Simulation summary

Formula, Space group, Case, Functional, Calculated electronic band gap [eV]
Pu2Cs3O7, "I4/mmm, no. 139", -, HSE, 0.00
HfZrS4, P-3m1, +0.75% biaxial strain in the (0001) plane, HSE06+D3(BJ), 1.72
B2PAs, "P-4m2, no. 115", P = 4 GPa, HLE17, 1.89
Sn3InRh2, "Fmm2, no. 42", -, WC, 0.00
Mg6InBi5, P-1, -, HSE, 0.00
Sr2O5I, "C2, no. 5", -, HSE, 0.00
NiSn2F6, "P-3, no. 147", (0001)-layered antiferromagnetic order, B3LYP, 4.83
VSrNa2Cl6, "R3, no. 146", -, HSE, 4.44
GdLiRb2I6, "Fm-3m, no. 225", -, HSE, 3.77
ordered Sc0.5Ga0.25Al0.25N, "I-4, no. 82", +1.5% [110] uniaxial strain, DSH, 4.62
Fr4SeCl2, Cmmm, -, DD-r²SCANH with spin-orbit coupling, 3.01
chalcopyrite SnMgAs2, -, -, HSE06+D3, 1.47
PuHCl2, "R3m, no. 160", -, HSE, 2.98
HgCaTl2F6, "P-1, no. 2", -, r²SCAN, 3.53
ordered In0.25Ga0.75Te0.5Se0.5, "R3m, no. 160", +0.5% equibiaxial strain in (0001), HSE06+D3(BJ), 0.73
Sc3LuS4F4, "I4mm, no. 107", +0.75% equibiaxial strain in (110), HSE, 1.69
NiSr2H5, "I4mm, no. 107", -, HSE, 0.94
ScMn2Ba4SbO10F, "I4_1md, no. 109", -, HSE, 1.84
Lu3CuGeS7, P63, -, HSE, 2.75
Be3Zr2Si, "Fmmm, no. 69", -, r²SCAN, 0.00
Rh2Mn3Te8, "C2/m, no. 12", -, HSE, 0.00
NaCl-type plutonium antimonide, -, "(001)-plane biaxial strain: +2.25%, cell clamped out of plane", GGA-PBEsol, 0.00
CrCu2S4, "I-42m, no. 121", -, HSE, 1.15
Bi2TeSeBr2, "P3m1, no. 156", -, HSE, 1.54